Simulation summary

PET-MAD-S 1.6 (machine-learned potential) gives Ca$_4$PoTe$_3$ in Pm$\bar{3}$m a unit cell volume (Z = 1) of 264.6 Å³. r2SCAN gives beryllium telluride in R3m a conventional cell volume (hexagonal axes, 18 atoms) of 407.3 Å³ and a volume per atom of 22.63 Å³. LAK predicts that HfZrGe$_2$ (hafnium zirconium germanide) in P4/mmm has a unit cell volume (4 atoms) of 82.96 Å³. r2SCAN+rVV10 predicts that the Sr-Cd-In compound Sr$_2$CdIn$_3$ in P3m1 has a unit cell volume of 175.3 Å³ and a number of atoms in the cell of 6. PBE+U gives Rb2AgCrF6 in Fm-3m a cell volume V of 680.8 Å³, a number of formula units Z of 4 and a volume per atom of 17.02 Å³. HSE06 predicts that Be$_3$CdS$_3$Se in Pmm2 has a unit cell volume (Z = 1) of 139.0 Å³. r2SCAN predicts that the Nb-Mo-Ir-Rh compound Nb$_2$Mo$_4$IrRh in Pm has a unit cell volume of 126.8 Å³, a number of atoms in the cell of 8 and a volume per atom of 15.85 Å³. PBE predicts that ZnZrN$_2$ (zinc zirconium nitride) in P2$_1$/c has a volume of the conventional unit cell (16 atoms) of 202.4 Å³.